Compound	Space group	System	Functional	Remark	Result
Co2Sn13	P-1	(20-1) surface, no spin	r2SCAN meta-GGA	-	work function 4.25 eV
Ba5Au2Zn5	C2/m	-	r2SCAN meta-GGA	-	permittivity at 633 nm (ε1) -6.4; permittivity at 633 nm (ε2) 12
tetragonal Ba2HfTe2S2	I4/mmm, no. 139	-	r2SCAN+rVV10	-	mean Bader basin volume (Ba) 27.3 Å³; mean Bader basin volume (Hf) 12.9 Å³; mean Bader basin volume (Te) 47.9 Å³; mean Bader basin volume (S) 26.8 Å³
triclinic CoI2·2H2O	P-1, no. 2	-	r2SCAN+U+rVV10	-	energy above hull 5 meV/atom; density 3.95 g/cm³; formation energy with spin-orbit coupling -0.819 eV/atom
hexagonal SmAuSn	P6_3mc, no. 186	n-type conduction	r2SCAN + spin-orbit coupling	The undoped crystal's own electrons and holes change the coefficient by 10 μV/K or more up to 10²¹ per cm³ at 300 K, up to 10²¹ at 600 K and up to 10²¹ at 900 K, and the second set's often at heavier doping and lower temperature too. Those values hang on the overlap, and on giving electrons and holes the same relaxation time. r2SCAN can close a real gap. In the DFT code and without spin-orbit coupling, HSE06 gives these bands no gap	highest power factor over relaxation time (300 K) 9.3 ×10¹⁰ W/(m K² s); highest power factor over relaxation time (600 K) 19 ×10¹⁰ W/(m K² s); highest power factor over relaxation time (900 K) 22 ×10¹⁰ W/(m K² s)
triclinic C12H8Cl5NO	P-1, no. 2	-	r2SCAN+rVV10	-	mean Bader charge (C) 0.20 e; mean Bader charge (H) 0.14 e; mean Bader charge (O) -1.24 e; mean Bader charge (N) -1.34 e; mean Bader charge (Cl) -0.20 e
YMoC2	Pnma	(101) surface	RPBE	-	adsorption energy of O by RPBE -1.93 eV
orthorhombic TiMn6Al6	Imm2, no. 44	-	r2SCAN meta-GGA	-	shear modulus 79.3 GPa; Young's modulus 186 GPa; Poisson ratio 0.18; density 4.70 g/cm³; hydrostatic bulk modulus 95.6 GPa; universal anisotropy index 0.19
triclinic SrSc2(SeO3)4	P-1, no. 2	La replacing Sr (LaSr), under the most favorable growth conditions for the defect	r2SCAN with HSE06 band edges	-	formation energy with Fermi level in mid gap 1.00 eV
Cr(110)/ZnGeAs2(101) interface	-	-	r2SCAN+rVV10	-	shortest distance across 2.42 Å; interface dipole 0.455 eV
orthorhombic NiPd2Te2	Ibam, no. 72	-	r2SCAN meta-GGA	-	elastic constant (C11) 143 GPa; elastic constant (C12) 69.3 GPa; elastic constant (C13) 78.5 GPa; elastic constant (C22) 103 GPa; elastic constant (C23) 98.4 GPa; elastic constant (C33) 182 GPa
orthorhombic Ba5Ru2O10	C222_1, no. 20	-	r2SCAN shifted to the HSE06 gap	-	theoretical onset above band gap 0.12 eV; onset of direct absorption at 10 per μm 2.86 eV; direct absorption at 589 nm 0.00 per μm; efficiency of an ideal solar cell 0.5 μm thick by direct absorption 8.6 %
cubic ZrAuCuIn	F-43m, no. 216	-	DFT (PBEsol)	-	lowest optical phonon at the zone centre (negative if imaginary) 103.6 cm⁻¹; electron-phonon coupling constant λ 0.495; electrons' mean free path at 300 K 5.243 nm
orthorhombic Y3PdO	Cmcm, no. 63	-	r2SCAN meta-GGA	-	field gradient Vzz (O) 1.20 ×10²¹ V/m²; field gradient's asymmetry (O) 0.51; quadrupole coupling size (O) 0.743 MHz; highest NQR line (O) 0.213 MHz
Al6C3N2	R-3m	O on N's site, in the growth that favours it most	r2SCAN with HSE06 band edges	further charges may be stable	formation energy with Fermi level in mid gap 0.44 eV
orthorhombic BaHgSe2	Pmc2_1, no. 26	-	rev-vdW-DF2	-	formation energy -1.18 eV per atom